MgZr3N4 (I4/mmm), dilute Sr solute
functional: r²SCAN
solution energy of Sr on the Mg site: 0.23 eV
ΔH_sol(Sr on Mg site) at saturation: 1.60 eV
Sr_Mg defect relaxation volume ΔV_rel: 10.8 Å^3